Simulation summary

monoclinic Ag2Ba3Sb4 [#12] was studied in r2SCAN, where its unit-cell volume equals 605.7 Å³ and its number of formula units Z equals 2.
Within r2SCAN, orthorhombic C2CoNd [#38] is found to have a unit-cell volume (8 atoms) of 103.8 Å³.
Within HSE06, TiNb2Sb [P42/mmc] is found to have a unit cell volume (Z = 2) of 143.3 Å³.
FrFeF3 [C2/c] was studied in r2SCAN+U, where its unit cell volume (Z = 4) equals 386.6 Å³.
CuPt-ordered As2GaIn was studied in r2SCAN, where its unit cell volume (hexagonal axes) equals 307.5 Å³, its number of atoms in the cell equals 12 and its volume per atom equals 25.62 Å³.
Within MS2, Na2HI [P4/mmm] is found to have a unit cell volume of 109.1 Å³ and a number of formula units Z of 1.
Within HSE06, orthorhombic MgPb2S3 [#71] is found to have a volume of the conventional unit cell of 283.6 Å³, a number of formula units Z of 2 and a volume per atom of 23.63 Å³.
Within r2SCAN+rVV10, AgSb2Se3Cl [C2/m] is found to have a unit cell volume (Z = 4) of 730.5 Å³.
Within rev-vdW-DF2, trigonal Al2CdGeO5 [#156] is found to have a cell volume (9 atoms) of 101.4 Å³.
rhombohedral InSeY2 [#166] was studied in r2SCAN, where its conventional cell volume (hexagonal axes, Z = 3) equals 319.7 Å³.
cubic AuGaZr [#216] was studied in PBEsol, where its volume of the conventional unit cell equals 240.5 Å³ and its number of formula units Z equals 4.
Within PET-MAD-S 1.6 (machine-learned potential), tetragonal GeN8Si5 [#82] is found to have a unit cell volume of 274.8 Å³ and a number of formula units Z of 2.
Within LDA, PtPdNi2Si4 [Pm] is found to have a unit cell volume of 104.9 Å³, a number of atoms in the cell of 8 and a volume per atom of 13.11 Å³.
cubic BaO6PbSn2 [#225] was studied in PET-OMat-S (machine-learned potential), where its unit cell volume (40 atoms) equals 575.1 Å³.
Within r2SCAN, tetragonal BaClO4Re [#82] is found to have a cell volume V of 300.7 Å³, a number of atoms in the cell of 14 and a volume per atom of 21.48 Å³.
tetragonal In4S4Se [#87] was studied in PBEsol, where its cell volume V equals 405.4 Å³, its number of formula units Z equals 2 and its volume per atom equals 22.52 Å³.
monoclinic AsGa2P [#8] was studied in PBE, where its volume of the conventional unit cell equals 355.6 Å³ and its number of atoms in the cell equals 16.
tetragonal MoNi2Pt [#139] was studied in PBEsol, where its cell volume equals 101.6 Å³ and its number of formula units Z equals 2.
rhombohedral P3SU3 [#161] was studied in r2SCAN, where its volume of the conventional unit cell (hexagonal axes, 42 atoms) equals 873.6 Å³.
Within PBEsol, LaYTe2N6 [Amm2] is found to have a unit-cell volume of 301.1 Å³ and a number of formula units Z of 2.
Within r2SCAN, hexagonal cesium thorate [#193] is found to have a conventional cell volume of 282.0 Å³ and a number of formula units Z of 2.
Within PBE+U, Cs2MnHgF6 [I4/mmm] is found to have a unit-cell volume (Z = 2) of 370.8 Å³ and a volume per atom of 18.54 Å³.
Within r2SCAN+rVV10, rock-salt germanium carbide [#225] is found to have a cell volume of 81.47 Å³, a number of atoms in the cell of 8 and a volume per atom of 10.18 Å³.
tetragonal Al5AsP4 [#82] was studied in GFN1-xTB (tight binding), where its volume of the unit cell equals 428.7 Å³ and its number of formula units Z equals 2.
Within rev-vdW-DF2, monoclinic Hf2Se8TaZr [#6] is found to have a conventional cell volume (12 atoms) of 287.7 Å³.
Within PBEsol, monoclinic F4InSc [#15] is found to have a unit cell volume (Z = 4) of 386.9 Å³.
Within r2SCAN, trigonal C4MoSiTa2 [#156] is found to have a cell volume V (8 atoms) of 103.2 Å³.
MnIrCu2 [I4/mmm] was studied in SevenNet-0 (machine-learned potential), where its unit cell volume (Z = 2) equals 104.9 Å³.
Within PBEsol, monoclinic AcAlLi2STe3 [#8] is found to have a cell volume V (Z = 2) of 420.6 Å³.
tetragonal BaNPt [#131] was studied in r2SCAN, where its unit cell volume (Z = 2) equals 126.1 Å³.
Within r2SCAN, BaNi4Ge [Cmmm] is found to have a volume of the conventional unit cell (12 atoms) of 184.6 Å³.
Within PET-OMat-S (machine-learned potential), trigonal Al2Ge2O8Sr [#147] is found to have a unit-cell volume of 196.5 Å³ and a number of formula units Z of 1.